Computed values

marcasite-type MnSb2 (double counting: fixed, bands: pbesol, kelvin: 600) was studied in PBEsol+DMFT at 600 K with a fixed double counting, paramagnetic, where its DMFT gap in the paramagnetic phase equals 0.0 eV, its DMFT long-time local moment along one axis in the paramagnetic state, maximum over sites equals 2.11 μ_B and its largest instantaneous local magnetic moment along one axis from DMFT equals 2.67 μ_B.
Within r2SCAN+DMFT at 600 K with a fixed double counting, paramagnetic, C2Mn2Ta (R-3m) (double counting: fixed, bands: r2scan, kelvin: 600) is found to have a DMFT gap in the paramagnetic phase of 0.0 eV and a largest instantaneous local magnetic moment along one axis from DMFT of 2.25 μ_B.
CoMgMn3Ni3 (R-3m) (double counting: fixed, kelvin: 600) was studied in r2SCAN+DMFT at 600 K with a fixed double counting, paramagnetic, where its DMFT gap in the paramagnetic phase equals 0.0 eV, its DMFT long-time local moment along one axis in the paramagnetic state, maximum over sites equals 3.47 μ_B and its largest instantaneous local magnetic moment along one axis from DMFT equals 3.64 μ_B.
Within r2SCAN+DMFT at 600 K with a fixed double counting, paramagnetic, Fe7Ga (I4/mmm) is found to have a DMFT gap in the paramagnetic phase of 0.0 eV, a largest instantaneous local magnetic moment along one axis from DMFT of 2.60 μ_B and a long-time local moment from DMFT of 2.31 μ_B.
Within r2SCAN+DMFT at 600 K with a fixed double counting, paramagnetic, V2Mn4Al3 (P-3m1) is found to have a DMFT gap in the paramagnetic phase of 0.0 eV, a largest instantaneous local magnetic moment along one axis from DMFT of 2.19 μ_B and a long-time local moment from DMFT of 1.00 μ_B.
Li2Ca9Ni2Pd5N4 (Pmm2) (double counting: fixed, bands: pbesol, kelvin: 600) was studied in PBEsol+DMFT at 600 K with a fixed double counting, paramagnetic, where its DMFT gap in the paramagnetic phase equals 0.0 eV, its mass renormalisation factor within DMFT equals 2.01, its γ_DMFT per f.u. equals 64.1 mJ/(mol K²), its DMFT long-time local moment along one axis in the paramagnetic state, maximum over sites equals 0.46 μ_B and its largest instantaneous local magnetic moment along one axis from DMFT equals 1.08 μ_B.
Within PBEsol+DMFT at 600 K with a fixed double counting, paramagnetic, NSnTi3 (Pm-3m) (double counting: fixed, bands: pbesol, kelvin: 600) is found to have a DMFT gap in the paramagnetic phase of 0.0 eV, a mass renormalisation factor within DMFT of 1.43, a γ_DMFT per f.u. of 43.2 mJ/(mol K²), a DMFT long-time local moment along one axis in the paramagnetic state, maximum over sites of 0.42 μ_B and a largest instantaneous local magnetic moment along one axis from DMFT of 1.65 μ_B.
CoMo3S8 (P3m1) (double counting: fixed, bands: r2scan, kelvin: 600) was studied in r2SCAN+DMFT at 600 K with a fixed double counting, paramagnetic, where its DMFT gap in the paramagnetic phase equals 0.0 eV, its mass renormalisation factor within DMFT equals 1.11, its γ_DMFT per f.u. equals 6.3 mJ/(mol K²), its DMFT long-time local moment along one axis in the paramagnetic state, maximum over sites equals 0.08 μ_B and its largest instantaneous local magnetic moment along one axis from DMFT equals 1.72 μ_B.